First-principles data

tetragonal InLuCs2I6 (space group P4/mmm, no. 123) | LDA | computed band gap 0.00 eV
orthorhombic SnSr2 (space group Pnma, no. 62), temperature: 900, carriers: electrons, doping: 19 | r²SCAN | polar phonon's effective energy 15 meV | longitudinal modulus, as AMSET was given it 48 GPa
Zn2GeSiN4 (space group I-4), electrons | r²SCAN + spin-orbit coupling | Seebeck coefficient at 600 K (doping 1e+18 per cm³) -414 μV/K | Seebeck coefficient at 600 K (doping 1e+19 per cm³) -223 μV/K | Seebeck coefficient at 600 K (doping 1e+20 per cm³) -76 μV/K
orthorhombic Zn3Ba2 (space group Cmce, no. 64) | r²SCAN | reflectance (450 nm) 57 % | reflectance (550 nm) 54 % | reflectance (633 nm) 56 % | reflectance (650 nm) 56 %
monoclinic VNaTeO5 (space group P21/c, no. 14) | r²SCAN | static permittivity 12.6
La2Ni4AgGe3 (space group P-4m2) | r²SCAN | absorption of a small sphere in water (400 to 700 nm) 21 μm²/μm³ | absorption of a small sphere in water (700 to 1350 nm) 7.1 μm²/μm³
HfPN3 (space group C2/c) | r²SCAN | static permittivity 19.2
Y3In3TiTe8 (space group R-3m) | r²SCAN+rVV10 | highest phonon frequency 222 cm-1 | mean phonon frequency 100 cm-1 | Debye temperature of the mean phonon frequency 193 K | widest phonon gap 7 cm-1 | zero point energy 18.7 meV/atom | isochoric specific heat at 298 K 0.218 J/(g K)
Zr5Si3 on Si(110), with segregated Pt | r²SCAN with HSE06 band edges (remark: this method failed its lab check) | electron barrier 0.67 eV | hole barrier 0.45 eV
Cd2SnGeP4 (space group I-4), V on Sn's site | HSE06 | transition level above valence band (0/-1) 0.44 eV | transition level below conduction band (0/-1) 0.96 eV
tetragonal Al2CuPtNi2Ti2 (space group P-4m2, no. 115) | r²SCAN | reflectance (450 nm) 44 % | reflectance (550 nm) 46 % | reflectance (633 nm) 41 % | reflectance (650 nm) 41 %
rhombohedral Be2BO3Br (space group R-3c, no. 167) | r²SCAN | volume 13.4 Å³ per atom